DFT results

compound	space group	system	functional	V(host + one H atom) − V(host) [Å³]	ΔM_tot of the cell on adding one H atom [μ_B]
InPd5As	P4/mmm, tetragonal	interstitial H atom (H_i)	DFT (r2SCAN)	5.1	0.00